Calculated properties

OFR2 run on TaAlIr3 [Cmcm] finished: volume = 15 Å³ per atom